{"compound": "palladium thiophosphate", "space_group": "P-3m1", "method": "revPBE", "remark": "it relaxed far from the starting structure", "cell volume (Z = 1) [Å³]": 556.3}
{"compound": "Cd3ZnTe3S", "space_group": "Cm", "method": "DFT (r2SCAN)", "cell volume [Å³]": 492.2, "number of formula units Z": 2}
{"compound": "Y3Zn2Ga intermetallic", "space_group": "P-3m1", "method": "HSEsol", "cell volume [Å³]": 133.3, "number of atoms in the cell": 6}
{"compound": "rutile iridium oxide", "method": "DFT-PBEsol", "cell volume (6 atoms) [Å³]": 62.88}
{"compound": "rubidium copper silver phosphide (Rb3CuAg2P2)", "space_group": "C2/m", "method": "DFT (r2SCAN)", "cell volume [Å³]": 443.0, "number of formula units Z": 2}
{"compound": "NbSe2Cl2", "space_group": "C2/m", "method": "DFT (r2SCAN)", "cell volume [Å³]": 499.4, "number of formula units Z": 4}
{"compound": "Mg2SnZn2Te5", "space_group": "I-4m2", "method": "DFT (r2SCAN)", "cell volume [Å³]": 673.7, "number of formula units Z": 2, "volume per atom [Å³]": 33.69}
{"compound": "TaNb3W5 intermetallic", "space_group": "Imm2", "method": "hybrid DFT (HSE06)", "cell volume (18 atoms) [Å³]": 298.3}
{"compound": "ZnPb intermetallic", "space_group": "Pmma", "method": "DFT-PBE", "cell volume [Å³]": 101.2, "number of formula units Z": 2}
{"compound": "Cu2Tl2SiTe4", "space_group": "Ibam", "method": "r²SCAN+rVV10", "cell volume (Z = 4) [Å³]": 996.8, "volume per atom [Å³]": 27.69}
{"compound": "MoNiCu intermetallic", "space_group": "I4mm", "method": "DFT (LDA)", "cell volume [Å³]": 71.88, "number of atoms in the cell": 6}
{"compound": "Y5Cu4Ga intermetallic", "space_group": "P4/mmm", "method": "DFT (r2SCAN)", "cell volume (Z = 1) [Å³]": 211.9}
{"compound": "FeSi-type GaPd", "method": "LAK", "cell volume [Å³]": 125.1, "number of atoms in the cell": 8}
{"compound": "Ag2Cd intermetallic", "space_group": "R-3m", "method": "DFT (r2SCAN)", "cell volume (hexagonal axes) [Å³]": 164.6, "number of formula units Z": 3}
{"compound": "Fr3KSe2O6", "space_group": "P-3m1", "method": "DFT (r2SCAN)", "cell volume [Å³]": 293.0, "number of atoms in the cell": 12}
{"compound": "Pb6S5Se", "space_group": "P-3m1", "method": "DFT-PBEsol", "cell volume [Å³]": 312.2, "number of formula units Z": 1, "volume per atom [Å³]": 26.02}